Calculated properties

MACE-MPA-0 (machine-learned potential) gives trigonal LaZrTaO₆ (space group P3̄1c) a cell volume V (Z = 2) of 266.3 Å³ and a volume per atom of 14.79 Å³.
PET-MAD-S 1.6 (machine-learned potential) gives cubic PtGa (space group P2₁3) a cell volume V (Z = 4) of 119.4 Å³.
r²SCAN gives tetragonal DyTh₃Pd₁₂ (space group P4/mmm) a cell volume V (Z = 1) of 288.6 Å³.
r2SCAN-L gives orthorhombic PdNiCuSn (space group Pmmm) a cell volume V of 57.94 Å³ and a number of formula units Z of 1.
LDA predicts that cubic Li (space group Fm3̄m) has a cell volume V (4 atoms) of 76.72 Å³.
r2SCAN+rVV10 predicts that rhombohedral DyInS₂ (space group R3̄m) has a cell volume V (hexagonal axes) of 301.8 Å³ and a number of formula units Z of 3.
PBEsol predicts that Ni9AuSn2 (space group P4/mmm) has a cell volume V of 147.7 Å³ and a number of atoms in the cell of 12.
PET-MAD-S 1.6 (machine-learned potential) predicts that orthorhombic Cd₂HgSeTe₂ (space group Imm2) has a cell volume V (12 atoms) of 321.7 Å³.
rev-vdW-DF2 gives hexagonal TaSe₂ (space group P6₃/mmc) a cell volume V of 145.6 Å³, a number of formula units Z of 2 and a volume per atom of 24.26 Å³.
r²SCAN predicts that CaCoPt2Si2 (space group Cmmm) has a cell volume V (Z = 2) of 186.5 Å³.
MACE-MPA-0 (machine-learned potential) gives hexagonal TiMo₃N₄ (space group P6̄m2) a cell volume V (Z = 1) of 79.45 Å³.
r2SCANh predicts that tetragonal BaZrN₂ (space group P4/nmm) has a cell volume V (8 atoms) of 145.5 Å³ and a volume per atom of 18.19 Å³.
PBEsol gives orthorhombic La₄NiPdN₄ (space group Cmmm) a cell volume V of 338.8 Å³ and a number of formula units Z of 2.
HSE06 gives RuLiZn2 (space group Fm-3m) a cell volume V (Z = 4) of 213.7 Å³.
PBEsol gives rhombohedral Sn₂Cd₃STe₄ (space group R3m) a cell volume V (hexagonal axes, Z = 3) of 1031 Å³.
r²SCAN predicts that ZrS2 (space group Pbca) has a cell volume V of 483.1 Å³ and a number of formula units Z of 8.
PET-OMat-S (machine-learned potential) gives SrSc2ZrO6 (space group P-3m1) a cell volume V of 139.4 Å³, a number of formula units Z of 1 and a volume per atom of 13.94 Å³.
r²SCAN predicts that trigonal Rh₃Ni₂Cu (space group P3m1) has a cell volume V of 75.93 Å³ and a number of formula units Z of 1.
PBEsol gives tetragonal Y₂AlGaO₄S₂ (space group I4mm) a cell volume V of 296.3 Å³, a number of formula units Z of 2 and a volume per atom of 14.82 Å³.
MACE-MPA-0 (machine-learned potential) gives orthorhombic BiSbSe₃ (space group Pnma) a cell volume V of 603.5 Å³ and a number of formula units Z of 4.
r²SCAN gives trigonal Ti₂AgAl₃ (space group P3m1) a cell volume V of 100.1 Å³, a number of formula units Z of 1 and a volume per atom of 16.68 Å³.
r²SCAN predicts that PrCu2Si (space group Cmcm) has a cell volume V of 290.4 Å³ and a number of formula units Z of 4.
PET-OMat-S+D3(BJ) (machine-learned potential) predicts that monoclinic Al₂HfMoO₈ (space group Cm) has a cell volume V of 288.4 Å³ and a number of formula units Z of 2.
PBE gives tetragonal Ba₄PbTi₅O₁₅ (space group P4/mmm) a cell volume V of 322.7 Å³ and a number of atoms in the cell of 25.
GFN1-xTB (tight binding) predicts that SnSi2 (space group Imma) has a cell volume V (12 atoms) of 296.1 Å³ and a volume per atom of 24.68 Å³.
SevenNet-l3i5 (machine-learned potential) gives tetragonal Zn₃SeTe₂ (space group I4̄m2) a cell volume V (12 atoms) of 330.2 Å³ and a volume per atom of 27.52 Å³.
PBEsol predicts that cubic Ba₂ScTiO₆ (space group Fm3̄m) has a cell volume V (Z = 4) of 534.2 Å³ and a volume per atom of 13.36 Å³.
r2SCANh gives rhombohedral Sr₃LaNb₃O₁₂ (space group R3) a cell volume V (hexagonal axes) of 756.4 Å³, a number of formula units Z of 3 and a volume per atom of 13.27 Å³.
PBEsol gives orthorhombic Ti₃VC₄ (space group Cmmm) a cell volume V (16 atoms) of 153.0 Å³.
r²SCAN gives CsCuGeF6 (space group P312) a cell volume V (Z = 1) of 165.8 Å³.
MACE-MPA-0 (machine-learned potential) gives ZnGaAsS (space group R3m) a cell volume V (hexagonal axes) of 265.7 Å³ and a number of formula units Z of 3.
r²SCAN gives monoclinic Cd₅S₂Se₂Te (space group Cm) a cell volume V of 570.4 Å³ and a number of atoms in the cell of 20.